We ran r²SCAN on tetragonal SrLa₂O₂F₄ (I4/mmm, #139) and found that its cell volume V is 267.4 Å³ and its number of formula units Z is 2.
When triclinic Ag₁₁V₆O₂₆ (P1̄, #2) is calculated with r2SCAN+U, the cell volume V is 595.1 Å³, the number of atoms in the cell is 43 and the volume per atom is 13.84 Å³.
We ran r2SCAN+U on trigonal PbUCl₆ (P3̄1c, #163) and found that its conventional cell volume is 505.8 Å³ and its number of atoms in the cell is 16.
We ran MACE-MPA-0 (machine-learned potential) on tetragonal NbMo₇ (P4/mmm, #123) and found that its volume of the unit cell (Z = 1) is 127.8 Å³.
We ran PBEsol on orthorhombic RuCo₂PtAl₄ (Cmmm, #65) and found that its unit cell volume (Z = 2) is 199.4 Å³ and its volume per atom is 12.46 Å³.
We ran r²SCAN on monoclinic Rb₂SrSn₂Se₄ (C2/m, #12) and found that its cell volume (18 atoms) is 600.9 Å³.
We ran PBE+D3(BJ) on trigonal HfZrSe₄ (P3̄m1, #164) and found that its volume of the conventional unit cell is 145.6 Å³ and its number of atoms in the cell is 6.
When triclinic C₁₉H₁₁Cl₂CuN₃OS₂ (P1̄, #2) is calculated with r2SCAN+rVV10, the cell volume V is 899.3 Å³ and the number of atoms in the cell is 78.
We ran PET-OMat-S (machine-learned potential) on B20 CoGe (P2₁3, #198) and found that its unit cell volume (8 atoms) is 99.93 Å³.
We ran PET-OMat-S (machine-learned potential) on hexagonal LuAu₂ (P6/mmm, #191) and found that its unit cell volume (3 atoms) is 63.22 Å³.
When wurtz-kesterite Ag₂ZnSiS₄ is calculated with r²SCAN, the conventional cell volume is 333.5 Å³, the number of formula units Z is 2 and the volume per atom is 20.85 Å³.
We ran r2SCAN+rVV10 on monoclinic K₂Hg₃Ge₂Te₈ (C2, #5) and found that its unit cell volume is 1066 Å³ and its number of atoms in the cell is 30.